DFT results

O9Sr3V2 (Cm, #8) was studied in DFT-r2SCAN, where its cell volume V equals 371.0 Å³, its number of formula units Z equals 2 and its volume per atom equals 13.25 Å³.